Computed values

Compound	Symmetry	System	Method	Gd isomer shift relative to the SmPd<sub>3</sub> source [mm/s]	Gd quadrupole coupling constant [mm/s]	V<sub>zz</sub> at the Gd nucleus [×10²¹ V/m²]	η<sub>Q</sub>(Gd)
GdSnGe	Cmcm	155Gd Mössbauer spectrum	DFT (r2SCAN)	0.58	-1.49	-3.39	0.84
GdVO4	I41/a	155Gd Mössbauer spectrum	DFT (r2SCAN)	0.57	-3.43	-7.80	0.00
Gd<sub>3</sub>(SeO<sub>3</sub>)<sub>4</sub>F	P6<sub>3</sub>mc	155Gd Mössbauer spectrum	DFT (r2SCAN)	0.60	-3.09	-7.01	0.67
Gd2Rh2Cd	Immm	155Gd Mössbauer spectrum	DFT (r2SCAN)	0.15	-3.16	-7.17	0.88
RbGdZnS<sub>3</sub>	Cmcm	155Gd Mössbauer spectrum	r2SCAN+rVV10	0.50	3.45	7.84	0.40